First-principles data

crystal	space group	method	ΔHf [eV per atom]
tetragonal Sr₂CuAu₃Zn₄ intermetallic	P4̄m2, #115	r²SCAN	-0.46